1. Li5AsO in Pna21: r²SCAN+rVV10 calculated density 2.35 g/cm^3, energy relative to competing phases 68 meV atom⁻¹, cohesive energy of the solid 3.26 eV/atom